First-principles data

r2SCAN on a learned potential's paths run on InMgSc3 in Cmcm, orthorhombic, Sc hopping between interstitial positions, path: the easiest finished: activation barrier for hopping = 0.00 eV
r2SCAN+U run on Cr2Ba2RbF11 in I4/mmm, tetragonal finished: hull distance = 1 meV per atom, volumetric mass density = 4.17 g/cm^3
r2SCAN run on AgRuSc2 in Fm-3m, cubic finished: average Bader volume of Sc = 10.9 Å^3, average Bader volume of Ru = 26.8 Å^3, average Bader volume of Ag = 22.8 Å^3
HSE06 run on Rb2GeO2S in P-1 finished: calculated smallest direct gap = 4.20 eV, bandgap calculated with spin–orbit coupling (SOC) = 4.18 eV
r2SCAN+rVV10 run on Al(110) grown on Na2PtO2(001), lattice match 2 (remark: this method failed a lab check: work of separation) finished: work of separation = 0.808 J m⁻²
HSE06 run on (11-20) PdIr2Cr surface in R-3m, rhombohedral, 5.4 Å film finished: calculated band gap = 0.00 eV
r2SCAN run on Zr4Ga2CN in P-3m1 finished: zirconium 4d occupation number per atom = 2.8, occupied Zr 4d band centre relative to E_F = -2.65 eV, gallium 4s occupation number per atom = 1.2, occupied Ga 4s band centre relative to E_F = -5.97 eV, gallium 4p occupation number per atom = 2.2, occupied Ga 4p band centre relative to E_F = -2.12 eV
revPBE run on perovskite rubidium trifluoromanganate finished: spin magnetic moment of Mn = 4.23 Bohr magnetons
r2SCAN+rVV10 run on Bi2AgSr2 in C2/m, monoclinic finished: 44 component of the elastic stiffness tensor in Voigt notation = 18.6 GPa, 55 component of the elastic stiffness tensor in Voigt notation = 17.8 GPa, 66 component of the elastic stiffness tensor in Voigt notation = 14.4 GPa, 15 component of the elastic stiffness tensor in Voigt notation = 3.4 GPa, 25 component of the elastic stiffness tensor in Voigt notation = 0.8 GPa, 35 component of the elastic stiffness tensor in Voigt notation = 2.6 GPa
r2SCAN with spin–orbit coupling run on CuRhO2 in P63/mmc (remark: The undoped crystal's own electrons and holes change the coefficient by 10 μV/K or more up to 10¹⁹ per cm³ at 900 K, and the second set's often at heavier doping and lower temperature too. Those values, of which some even have their sign reversed, hang on the gap, and on giving electrons and holes the same relaxation time. r2SCAN usually makes a gap too narrow. HSE06 gives these bands a gap of 2.25 eV) finished: undoped conductivity σ along lattice vector a divided by scattering time τ at 600 K = 0.0017 ×10¹⁸ per Ω m s, undoped conductivity σ along lattice vector a divided by scattering time τ at 900 K = 0.073 ×10¹⁸ per Ω m s, intrinsic c-axis conductivity per unit relaxation time (σ_c/τ) at T = 600 K = 0.0015 ×10¹⁸ per Ω m s, intrinsic c-axis conductivity per unit relaxation time (σ_c/τ) at T = 900 K = 0.066 ×10¹⁸ per Ω m s
HSE06 run on amorphous InGaZnO4, Pb substituting for In (Pb_In) (remark: this method failed its lab check; a learned potential made the glass) finished: standard deviation over sites of the +1/0 transition level above the valence band edge = 0.33 eV, standard deviation over sites of the 0/-1 transition level above the valence band edge = 0.34 eV, standard deviation over sites of the +1/-1 transition level above the valence band edge = 0.31 eV
HSE06 run on RbGdS2 in R-3m finished: high-frequency dielectric constant = 4.39, n = 2.09, n_max − n_min = 0.208, sub-bandgap reflectance = 0.125, electronic contribution to the polarizability = 14.0 Å³ per formula unit
r2SCAN run on LaCo3Pd2 in Cmmm, -1% uniaxial strain along [010] finished: distance from cobalt to the furthest atom in its first coordination sphere = 2.653 Å, average strain perpendicular to the loading direction = 0.415 %
r2SCAN run on Sc2Ni3Be in R-3m, (01-12) surface, no spin finished: E_vac − E_F = 3.59 eV
r2SCAN run on lithium yttrium double tungstate in P2/c, monoclinic, at 300 K finished: κ_L along a in a single 100 nm grain = 2.3 W/(m·K), phonon thermal conductivity in the b direction inside one 100 nm grain = 1.2 W/(m·K), lattice thermal conductivity along the c axis within a single 100 nm grain = 1.8 W/(m·K)
r2SCAN run on SnZr8Si7 in P-1, triclinic finished: average energy of a set of vacancies = 1.81 eV